{"formula": "intermetallic Pd8Cu3", "sg": "C2/m", "xc": "r2SCAN", "mean density of states in a window of roughly ±0.4 eV centred on EF [states/eV per atom]": 1.184}
{"formula": "MnRhSb", "sg": "F-43m", "xc": "r2SCAN", "formation enthalpy [eV per atom]": -0.46}
{"formula": "C13H18N2O4", "sg": "P-1", "xc": "r2SCAN+rVV10", "volume per atom [Å³ per atom]": 8.4}
{"formula": "tungsten ruthenium boride WRuB4", "sg": "P-6m2", "xc": "r2SCAN", "K0 [GPa]": 315}
{"formula": "intermetallic Pd2In3", "sg": "P-3m1", "case": "(0001)-plane biaxial strain: -2.4%, cell clamped out of plane", "xc": "HSE03", "remark": "doubtful: the k-mesh, or the interpolation on it, may be too coarse", "E_strain [meV/atom]": 16.50, "half-trace of the in-plane stress tensor (compression negative) [GPa]": -5.901}
{"formula": "potassium radium fluoride K2RaF4", "sg": "I41/amd", "xc": "r2SCAN", "electron band mass [mₑ]": 0.53}
{"formula": "GaZnON", "sg": "Pmc21", "case": "600 K", "xc": "r2SCAN", "lattice thermal conductivity κL [W/mK]": 17, "isotopically pure κph [W/mK]": 17, "phonon thermal conductivity for a grain size of 100 nm [W/mK]": 9.1, "thermal diffusivity α (lattice only) [mm²/s]": 5.1, "CV per unit volume [MJ/(m³ K)]": 3.27, "heat-capacity-weighted mean anharmonic linewidth relative to frequency (%)": 2.2}
{"formula": "O1-nickel dioxide", "sg": "P-3m1", "case": "p-type transport", "xc": "r2SCAN+U with spin–orbit coupling", "remark": "The undoped crystal's own electrons and holes change the coefficient by 10 μV/K or more up to 10¹⁸ per cm³ at 900 K, and the second set's often at heavier doping and lower temperature too. Those values hang on the gap, and on giving electrons and holes the same relaxation time. HSE06 gives these bands a gap of 2.48 eV", "largest ratio of power factor to scattering time at 300 K [×10¹⁰ W/(m K² s)]": 35, "largest ratio of power factor to scattering time at 600 K [×10¹⁰ W/(m K² s)]": 61, "largest ratio of power factor to scattering time at 900 K [×10¹⁰ W/(m K² s)]": 77}
{"formula": "rubidium neptunium oxide Rb2NpO4", "sg": "I4/mmm", "xc": "HSE06", "calculated VBM–CBM gap [eV]": 3.47}
{"formula": "LaSiF7", "sg": "P21/m", "xc": "r2SCAN", "electronic dielectric constant": 2.18, "refractive index (RI)": 1.48, "refractive index anisotropy (Δn)": 0.017, "normal-incidence reflectance below the band gap": 0.037, "electronic polarizability [Å³ per formula unit]": 8.12, "highest LO frequency of the IR-active modes [cm^-1]": 862}
{"formula": "Al3Sn on amorphous HfSiO4", "xc": "r2SCAN with HSE06 band edges", "remark": "a learned potential made the glass; doubtful", "p-type barrier height [eV]": 4.767}
{"formula": "cobalt tantalum oxide CoTaO4", "sg": "I41md", "xc": "r2SCAN+U", "K0 [GPa]": 226}
{"formula": "lithium calcium yttrium bromide LiCaYBr6", "sg": "P-31c", "case": "missing bromine atom (v_Br)", "xc": "r2SCAN+rVV10 with HSE06 band edges", "PL band width W(300 K) for hole capture by the 0 state [eV]": 0.60}
{"formula": "Ge2V2O7", "sg": "C2/c", "case": "600 K", "xc": "r2SCAN+U", "phonon frequency below which 50% of the heat is carried [cm^-1]": 48, "phonon frequency below which 90% of the heat is carried [cm^-1]": 228}
{"formula": "intermetallic Mg5Pt6Ga", "sg": "Immm", "xc": "r2SCAN", "elastic constant C44 [GPa]": 84.7, "elastic constant C55 [GPa]": 101, "elastic constant C66 [GPa]": 84.7}
{"formula": "Ga4N2AsSb", "sg": "P3m1", "xc": "PBEsol", "volume per atom [Å³ per atom]": 17.1}
{"formula": "K2CoBr2F2", "sg": "C2/m", "xc": "r2SCAN+U", "ΔE_hull [meV/atom]": 39, "crystal density [g/cm³]": 3.50}
{"formula": "thallium scandium uranium telluride Tl2Sc2UTe6", "sg": "C2/m", "xc": "r2SCAN+rVV10", "me* along b [mₑ]": 4.8, "effective mass of electrons at an angle of 2° to the crystallographic a axis [mₑ]": 4.8, "conduction-band effective mass at 2° from the normal to the (001) plane [mₑ]": 29}
{"formula": "rubidium copper uranium selenide RbCuUSe3", "sg": "Cmcm", "xc": "r2SCAN+rVV10", "magnetic moment [μ_B/atom]": 0.33}
{"formula": "Cd(NH3)2B6O10N2H6", "sg": "Fdd2", "case": "(010) surface, ending in H over 2 H, N, H, H and N", "xc": "r2SCAN+rVV10", "cleavage energy [meV/Å²]": 71.0, "mean in-plane tensile surface stress [N/m]": 0.1}
{"formula": "intermetallic Fe4CoMn4", "sg": "I4/mmm", "xc": "r2SCAN", "volume per atom [Å³ per atom]": 10.1}
{"formula": "intermetallic Ti5RhPt2", "sg": "P-4m2", "xc": "r2SCAN", "plasma frequency ωp [eV]": 3.41, "root mean square (RMS) electron velocity on the Fermi surface [×10⁵ m/s]": 3.26, "figure of merit ρ0λ [×10⁻¹⁶ Ω m²]": 14.6, "lowest plasma frequency ωp [eV]": 2.65, "largest principal value of ωp [eV]": 3.73, "ρλ along the most favorable axis [×10⁻¹⁶ Ω m²]": 12.1}
{"formula": "In2CoTeO8", "sg": "Cmmm", "xc": "r2SCAN+U", "minimum cobalt–oxygen bond distance d_min [Å]": 1.80, "minimum tellurium–oxygen bond distance d_min [Å]": 1.90, "minimum indium–oxygen bond distance d_min [Å]": 2.10}
{"formula": "TaCo2Al", "sg": "P4/mmm", "xc": "PBEsol", "calculated VBM–CBM gap [eV]": 0.00}